Within DFT-r2SCAN, Na<sub>2</sub>CuP (Cmcm) is found to have an electron–LO-phonon coupling constant α<sub>e</sub> of 0.683, an E<sub>b</sub> (electron polaron) of 19 meV, a polaron-renormalized electron effective mass of 0.30 m₀, a valence-band Fröhlich constant of 0.926, a hole-polaron binding energy E<sub>b</sub> of 25 meV and a hole effective mass including the polaron correction of 0.82 m₀.

Within DFT-r2SCAN, PtZn<sub>8</sub> (I4/mmm) is found to have an abs. cross section per particle volume (small sphere in water, 400–700 nm) of 12 μm²/μm³ and an abs. cross section per particle volume (small sphere in water, 700–1350 nm) of 2.0 μm²/μm³.